DFT results

| crystal | space group | system | method | maximum first-shell Cl–neighbour separation r_max [Å] | volumetric strain [%] |
|---|---|---|---|---|---|
| C2H3AgClN | P21/m | at 6 GPa | r2SCAN+D3(BJ) | 2.433 | -19.25 |